Simulation summary

Within PBE+U, CoMn3O7 (R-3) is found to have a volume of the unit cell (hexagonal axes, Z = 6) of 739.2 Å³ and a volume per atom of 11.20 Å³.

Within DFT (PBE), Na₂S₃Sn (No. 12) is found to have a cell volume (Z = 4) of 526.6 Å³.

FeInLa₃S₇ (No. 173) was studied in DFT (PBEsol) (remark: not the ground state), where its unit cell volume equals 542.1 Å³ and its number of formula units Z equals 2.

Within DFT (r2SCAN), Ni₂P₂Y (No. 70) is found to have a unit cell volume (40 atoms) of 596.5 Å³ and a volume per atom of 14.91 Å³.

Within GFN1-xTB (tight binding), Pb5SSe4 (Immm) is found to have a unit-cell volume of 508.1 Å³ and a number of formula units Z of 2.

Within DFT (r2SCAN), FrPtTlSb2 (Cmcm) is found to have a unit cell volume (20 atoms) of 752.6 Å³.

AlGaN₂ (No. 156) was studied in r²SCAN+rVV10, where its cell volume equals 43.36 Å³ and its number of formula units Z equals 1.

Within DFT (PBE), CuMg₅O₆ (No. 12) is found to have a unit cell volume of 231.0 Å³, a number of atoms in the cell of 24 and a volume per atom of 9.627 Å³.

Within DFT (r2SCAN), Al₅AsP₄ (No. 8) is found to have a cell volume of 418.6 Å³, a number of atoms in the cell of 20 and a volume per atom of 20.93 Å³.

O₁₀Sn₃Ti₂ (No. 35) was studied in DFT (r2SCAN), where its volume of the conventional unit cell equals 685.2 Å³ and its number of atoms in the cell equals 60.

Within DFT (PBEsol), CuHg₇ (No. 69) is found to have a cell volume V (32 atoms) of 685.9 Å³.

Y2Ni2S5 (Immm) was studied in r²SCAN+rVV10, where its volume of the unit cell (Z = 4) equals 635.0 Å³ and its volume per atom equals 17.64 Å³.

Within hybrid DFT (HSE06), AgGeInO₄ (No. 82) is found to have a volume of the unit cell (Z = 2) of 234.5 Å³.

Within DFT-LDA, MgPb₂Se₃ (No. 164) is found to have a unit cell volume (6 atoms) of 149.3 Å³.

Within DFT (r2SCAN), CrB-type HfAl (Cmcm) is found to have a cell volume of 149.6 Å³, a number of atoms in the cell of 8 and a volume per atom of 18.70 Å³.

FeS₄Ti₄ (No. 87) was studied in hybrid DFT (HSE06), where its volume of the conventional unit cell (Z = 2) equals 278.1 Å³.

Within DFT (r2SCAN), Ca3Zn5S7Se (P3m1) is found to have a unit cell volume (Z = 1) of 380.5 Å³.

Fe₂O₉Pb₆ (No. 139) was studied in r²SCAN+U, where its unit cell volume equals 650.4 Å³ and its number of formula units Z equals 2.

Bi₂GaIn (No. 166) was studied in PET-MAD-S 1.6 (machine-learned potential), where its unit cell volume (hexagonal axes, 12 atoms) equals 340.6 Å³.

Within r²SCAN+rVV10, AsS₃Sb (No. 5) is found to have a unit-cell volume of 504.2 Å³ and a number of atoms in the cell of 20.

Co₄HfZr (No. 216) was studied in DFT (PBE), where its conventional cell volume equals 327.4 Å³ and its number of formula units Z equals 4.

Within DFT (r2SCAN), In (I4/mmm) is found to have a cell volume V of 52.72 Å³ and a number of atoms in the cell of 2.

α-O₄Sr₂V (No. 139) was studied in SevenNet-0 (machine-learned potential), where its unit cell volume equals 191.4 Å³ and its number of atoms in the cell equals 14.

Os₃ReSi₄ (No. 146) was studied in DFT (r2SCAN), where its unit cell volume (hexagonal axes) equals 322.3 Å³ and its number of formula units Z equals 3.

As₃BrHg₂ (No. 15) was studied in DFT (PBEsol), where its unit cell volume equals 603.0 Å³ and its number of atoms in the cell equals 24.

Within DFT (PBEsol), CoFeMn₂Ni₁₂ (No. 47) is found to have a unit cell volume (16 atoms) of 170.9 Å³.

Al₂BeO₆V (No. 2) was studied in r²SCAN+U, where its conventional cell volume (Z = 2) equals 182.0 Å³ and its volume per atom equals 9.100 Å³.

AlMgPt₂ (No. 139) was studied in HISS+SOC, where its cell volume V (Z = 2) equals 116.5 Å³.

Within DFT (r2SCAN), TiW2Re (Immm) is found to have a unit-cell volume (8 atoms) of 124.0 Å³.

Within PET-OMat-S (machine-learned potential), anti-rutile NTi₂ is found to have a unit cell volume (6 atoms) of 74.66 Å³ and a volume per atom of 12.44 Å³.

Within DFT (PBE), Co₂V (No. 164) is found to have a conventional cell volume (3 atoms) of 34.46 Å³.

AuNaZn (No. 62) was studied in r²SCAN+rVV10, where its unit cell volume (12 atoms) equals 234.7 Å³ and its volume per atom equals 19.56 Å³.